hexagonal Zr2V3Ir (space group P6_3/mmc)
functional: PET-OMAD-S (machine-learned potential)
unit cell volume (Z = 2): 191.3 Å³
volume per atom: 15.94 Å³

tetragonal TiRh2Cd (space group P4/mmm)
functional: DFT (r2SCAN)
unit cell volume (4 atoms): 61.80 Å³
volume per atom: 15.45 Å³

cubic Fe3InC (space group Pm-3m)
functional: DFT (PBEsol)
unit cell volume: 55.48 Å³
number of formula units Z: 1
volume per atom: 11.10 Å³

monoclinic IrSbSe (space group P2_1/c)
functional: DFT (r2SCAN)
unit cell volume: 250.6 Å³
number of formula units Z: 4
volume per atom: 20.88 Å³

LiCo2Ge (space group Fm-3m)
functional: DFT (r2SCAN)
unit cell volume (Z = 4): 172.3 Å³

FrPtP (space group P21/c)
functional: r2SCAN+rVV10
unit cell volume: 345.6 Å³
number of atoms in the cell: 12

tetragonal MgHg2CdS4 (space group I-42m)
functional: r2SCAN+rVV10
unit cell volume: 393.8 Å³
number of atoms in the cell: 16

tetragonal Pd2CoCuIn8 (space group I4/mmm)
functional: MS-B86bl
unit cell volume (24 atoms): 502.7 Å³

rhombohedral Cs3K3CaI8 (space group R-3m)
functional: r2SCAN+rVV10
unit cell volume (hexagonal axes, 45 atoms): 2294 Å³

ScGaSi2O7 (space group C2)
functional: DFT (PBEsol)
unit cell volume: 238.8 Å³
number of formula units Z: 2

SrZn2OS2 (space group Pmn21)
functional: hybrid DFT (HSE06)
unit cell volume: 239.3 Å³
number of atoms in the cell: 12
volume per atom: 19.94 Å³

AlB2-type TiB2 (space group P6/mmm)
functional: DFT (PBEsol)
unit cell volume (3 atoms): 25.14 Å³